First-principles data

compound & space group & system & method & remark & result \\
\hline
C2SeTi4 & Cmcm & - & r2SCAN & - & mean interband ε2 from 800 to 2500 nm 37 \\
La4O4Te3 & Amm2 & - & r²SCAN shifted to the HSE06 gap & - & refractive index at 589 nm (along a) 2.82; refractive index at 589 nm (along b) 2.66; refractive index at 589 nm (along c) 2.60 \\
GaAl5P2As4 & P3m1 & neutral Ga-on-Al antisite (site 5 of 5), 48-atom cell, from the pure elements & HSE06 & doubtful: it includes the strain energy of another functional's geometry & defect formation energy 0.43 eV \\
BiIn2SbTe6 & Cm & [100]–[010] shear strain: +2.25% & rVV10 & - & lowest optical phonon at the zone centre (negative if imaginary) 31.21 cm⁻¹ \\
BaSc2Pd9 & R-3m & - & r2SCAN & - & absorption of a small sphere in water (400 to 700 nm) 15 μm²/μm³; absorption of a small sphere in water (700 to 1350 nm) 4.3 μm²/μm³ \\
OP3Sr3Ta & Pnma & - & r²SCAN+rVV10 & - & mean Bader basin volume (Sr) 19.7 Å³; mean Bader basin volume (Ta) 16.2 Å³; mean Bader basin volume (P) 38.8 Å³; mean Bader basin volume (O) 16.8 Å³ \\
Ba4GaZn3 & Pmm2 & - & r2SCAN & - & net moment 0.00 μB per atom \\
O41Sr7Te12V4 & P-1 & - & r2SCAN & - & electrons per atom (filled shells, V 3d) 3.0; band centre from the valence band top (filled shells, V 3d) -3.19 eV; electrons per atom (filled shells, Te 5s) 1.4; band centre from the valence band top (filled shells, Te 5s) -7.93 eV; electrons per atom (filled shells, Te 5p) 1.9; band centre from the valence band top (filled shells, Te 5p) -4.08 eV \\
GeO2(10-10) (P3_121)/SiSe2(100) (Ibam) stack & - & - & r²SCAN+rVV10 & - & shortest distance across 2.50 Å \\
Y2Ni2SiC & Immm & - & r2SCAN & - & field gradient Vzz (Si) -3.67 ×10²¹ V/m²; field gradient's asymmetry (Si) 0.04; field gradient Vzz (C) -1.30 ×10²¹ V/m²; field gradient's asymmetry (C) 0.95 \\
Ca2Pd3Pt6Sr & R-3m & - & r2SCAN & - & unscreened plasma energy of free electrons 3.58 eV; least unscreened plasma energy over polarisations 1.86 eV; plasmonic quality −ε1/ε2 at 633 nm 0.38; sunlight absorbed by an opaque piece 36 %; daylight through a 10 nm film 22 %; width of hyperbolic range 0.00 eV \\
C2NS3Zr6 & C2/m & - & r2SCAN & - & colour CIELAB (L*) 72; colour CIELAB (a*) 4; colour CIELAB (b*) 11; colour CIELAB (C*) 12 \\